Crystal	Space group	Theory	Remark	net magnetic moment [μB per formula unit]
monoclinic HfNb<sub>2</sub>VO<sub>8</sub>	P2/m	r²SCAN	another spin order may be lower	3.00
rhombohedral LuCo<sub>3</sub>	R-3m	r2SCAN0	-	4.54
rhombohedral W<sub>2</sub>Co<sub>3</sub>Cu	R-3m	r²SCAN	another spin order may be lower	6.46
orthorhombic magnesium ferrite	Imma	vdW-DF2	-	0.1
tetragonal Mn<sub>2</sub>ZnAl	P4/mmm	revPBE	other calculations of this phase find no net moment	5.20
monoclinic hafnium tungstate	C2/m	HSE06	-	0.00
trigonal VSnPtS<sub>6</sub>	P3m1	TASK	another spin order may be lower	1.00
orthorhombic CaB<sub>2</sub>C<sub>4</sub>	Amm2	r2SCAN+rVV10	-	0.00